DFT results

r²SCAN shifted to the HSE06 gap + SOC predicts that Pa2TeCl8 (space group C2/m, no. 12) has a RI at 589 nm (vibration direction 21° from a) of 2.04, a refractive index at 589 nm for light polarized along b of 2.04 and a refractive index (589 nm, 13° from c) of 2.88.

r²SCAN+U shifted to the HSE06 gap predicts that V(PO4)Cl (space group C2/c, no. 15) has a RI at 589 nm (vibration direction 25° from a) of 1.99, a refractive index at 589 nm for light polarized along b of 2.23 and a refractive index (589 nm, 47° from c) of 2.29.

r²SCAN+rVV10 shifted to the HSE06 gap gives Li2SnI6 (space group P-31m) an ordinary refractive index at 589 nm of 2.67 and a refractive index at 589 nm for light polarized along c of 2.32.

r²SCAN+rVV10 shifted to the HSE06 gap predicts that C14H12MnNO3 (space group P-1) has a RI at 589 nm (vibration direction 13° from a) of 1.87, a principal refractive index at 589 nm (39° from b) of 1.89 and a refractive index (589 nm, 36° from c) of 2.01.